First-principles data

the V₃B₂/Ge(100) interface was studied in r²SCAN, where its interfacial energy σ equals 1.32 J m⁻². Within r²SCAN, PtBi2 on 6H-SiC(000-1) is found to have an interfacial energy σ of 1.39 J m⁻². the ScZn₁₂/AlN(0001̄) interface was studied in r²SCAN, where its interfacial energy σ equals 1.81 J m⁻². Within r²SCAN, the K/Ge(110) interface is found to have an interfacial energy σ of 0.17 J m⁻². the PdSn/β-Ga₂O₃(100) interface was studied in r²SCAN, where its interfacial energy σ equals 1.59 J m⁻². Within r²SCAN, the TaAl₃/3C-SiC(110) interface is found to have an interfacial energy σ of 2.52 J m⁻². the Ru/BAs(110) interface was studied in r²SCAN, where its interfacial energy σ equals 1.45 J m⁻². the Ru/H-terminated diamond(111) interface was studied in r²SCAN, where its interfacial energy σ equals 2.07 J m⁻². the Re₃B/6H-SiC(0001̄) interface was studied in r²SCAN, where its interfacial energy σ equals 2.69 J m⁻². Within r²SCAN, the ZrZn₂/Si(110) interface is found to have an interfacial energy σ of 0.23 J m⁻². LaRh3 on ZnTe(001) was studied in r²SCAN, where its interfacial energy σ equals -0.46 J m⁻². Within r²SCAN, the ScRh/AlN(0001̄) interface is found to have an interfacial energy σ of 2.16 J m⁻². Within r²SCAN, the PdIn/Ge(100) interface is found to have an interfacial energy σ of 0.75 J m⁻². Sc3In on Ge(111) was studied in r²SCAN, where its interfacial energy σ equals -1.08 J m⁻². the Au/InP(100) interface was studied in r²SCAN, where its interfacial energy σ equals 0.389 J m⁻². Within r²SCAN, the HfSn/Ge(100) interface is found to have an interfacial energy σ of 0.32 J m⁻².